Simulation summary

Formula; Space group; Method; abs(CQ) for H [MHz]; Highest zero-field quadrupole resonance frequency of the H nuclei [MHz]
orthorhombic LiCm2HO3; Immm; r2SCAN; 0.019; 0.015